DFT results

According to MACE-MPA-0 (machine-learned potential), Ba$_{2}$NbSnO$_{6}$ in P4/mmm, no. 123 has a cell volume V of 147.7 Å³, a number of formula units Z of 1 and a volume per atom of 14.77 Å³.

At the PET-OMat-S+D3(BJ) (machine-learned potential) level, tin(IV) oxide (SnO$_{2}$) in P-3m1, no. 164 shows a cell volume of 41.21 Å³ and a number of formula units Z of 1.

According to DFT-PBEsol, TiMo$_{4}$ in R-3m, no. 166 has a unit cell volume (hexagonal axes, 15 atoms) of 229.2 Å³.

According to DFT-r2SCAN, Ti$_{5}$InAl$_{4}$ in P4/mmm, no. 123 has a cell volume of 166.3 Å³, a number of atoms in the cell of 10 and a volume per atom of 16.63 Å³.

According to DFT-r2SCAN, NiSn$_{2}$ in Pnnm, no. 58 has a volume of the unit cell (6 atoms) of 125.5 Å³.

At the r2SCAN+D3(BJ) level, Li$_{2}$BiSbSe$_{4}$ in P2/m, no. 10 shows a unit cell volume (Z = 1) of 185.0 Å³ and a volume per atom of 23.12 Å³.

According to PET-MAD-S 1.6 (machine-learned potential), high quartz (silicon(IV) oxide) has a cell volume of 123.0 Å³ and a number of atoms in the cell of 9.

At the DFT-PBEsol level, AuSi2P3 in Imm2 shows a conventional cell volume of 227.1 Å³ and a number of atoms in the cell of 12.

At the MACE-MPA-0 (machine-learned potential) level, CaHfN2 in P4/nmm shows a conventional cell volume of 125.9 Å³ and a number of formula units Z of 2.

At the DFT-PBEsol level, In$_{3}$Ga$_{2}$P$_{4}$Sb in Cm, no. 8 shows a volume of the conventional unit cell of 496.1 Å³ and a number of atoms in the cell of 20.

According to HSE06+D3, Bi$_{2}$OF$_{4}$ in R-3m, no. 166 has a unit-cell volume (hexagonal axes) of 337.9 Å³ and a number of formula units Z of 3.

According to DFT-HSE06, K$_{2}$CuSbSe$_{4}$ in I-4, no. 82 has a unit cell volume of 489.6 Å³ and a number of formula units Z of 2.

At the DFT-r2SCAN level, CuCd$_{2}$InS$_{4}$ in Pmn2$_{1}$, no. 31 shows a conventional cell volume (16 atoms) of 371.8 Å³.

According to DFT-r2SCAN, C40 chromium disilicide in P6$_{2}$22, no. 180 has a unit cell volume of 104.3 Å³ and a number of atoms in the cell of 9.

According to SCAN, NbRuCu$_{2}$ in P4/mmm, no. 123 has a volume of the unit cell (Z = 1) of 54.22 Å³.

According to SevenNet-0 (machine-learned potential), Pb$_{2}$MgSnS$_{4}$ in Pmm2, no. 25 has a volume of the conventional unit cell of 195.3 Å³, a number of formula units Z of 1 and a volume per atom of 24.42 Å³.